First-principles data

When CrNa4O5 in I4 is calculated with DFT (r2SCAN), the mean electron effective mass is 27.00 m_e. We ran DFT (PBEsol) on BaBi2Ca2OSr in I4mm and found that its theoretical band gap is 0.50 eV. When As2MnSr2 in Cmc21 is calculated with r2SCAN+rVV10 shifted to the HSE06 gap, the theoretical onset above band gap is 0.33 eV, the onset of direct absorption at 10 per μm is 2.35 eV, the direct absorption at 589 nm is 3.3 per μm and the efficiency of an ideal solar cell 0.5 μm thick by direct absorption is 19.2 %. We ran DFT (r2SCAN) on Ni4As3SeS4 in R3 and found that its shear modulus is 61.3 GPa, its Young's modulus is 153 GPa, its Poisson ratio is 0.24, its density is 5.90 g/cm³, its hydrostatic bulk modulus is 99.7 GPa and its universal anisotropy index is 0.02. We ran r2SCAN+rVV10 on Sb2SrZr in R3m and found that its absorption of a small sphere in water (400 to 700 nm) is 14 μm²/μm³ and its absorption of a small sphere in water (700 to 1350 nm) is 7.9 μm²/μm³. We ran hybrid DFT (HSE06) on PaPuS3 in Pnma and found that its theoretical band gap is 0.00 eV. We ran hybrid DFT (HSE06) on AgBe2Cl6 in C2/c and found that its theoretical band gap is 0.00 eV. We ran DFT (r2SCAN) on La2Mo2N5 in P4/mmm and found that its volume is 13.6 Å³/atom.